Computed values

formula  space group  functional  result
monoclinic Rb3KSr2Pb2  Pm, no. 6  PET-OMAD-S (machine-learned potential)  unit cell volume 409.7 Å³; number of formula units Z 1; volume per atom 51.21 Å³
tetragonal CsPtAu2Ga4  P4/mmm, no. 123  r²SCAN+rVV10  unit cell volume (8 atoms) 183.3 Å³; volume per atom 22.91 Å³
cubic V6PdSb  Pm-3, no. 200  rSCAN  unit cell volume 114.9 Å³; number of formula units Z 1; volume per atom 14.36 Å³
tetragonal BaGaGe5  I-4m2, no. 119  r²SCAN  unit cell volume (Z = 2) 349.6 Å³
monoclinic FeNbTe5  P21/m, no. 11  r²SCAN+rVV10  unit cell volume (14 atoms) 381.2 Å³
tetragonal Ni5Cu4  I4/mmm, no. 139  MEAM (force field)  unit cell volume (18 atoms) 203.3 Å³; volume per atom 11.30 Å³
tetragonal Ba2LaAgF8  I4/mmm, no. 139  PET-MAD-S 1.6 (machine-learned potential)  unit cell volume (Z = 2) 429.2 Å³
rhombohedral YOI  R-3m, no. 166  HSE06+D3  unit cell volume (hexagonal axes, 18 atoms) 425.3 Å³; volume per atom 23.63 Å³
tetragonal Nb3B2  P4/mbm, no. 127  r²SCAN  unit cell volume 126.9 Å³; number of formula units Z 2
triclinic ScAlGa6O12  P1, no. 1  SevenNet-0 (machine-learned potential)  unit cell volume (Z = 1) 221.5 Å³
VCu  Pm-3m  MS1  unit cell volume 25.16 Å³; number of formula units Z 1; volume per atom 12.58 Å³
NaTl-type NaIn  -  PBE  unit cell volume 415.4 Å³; number of formula units Z 8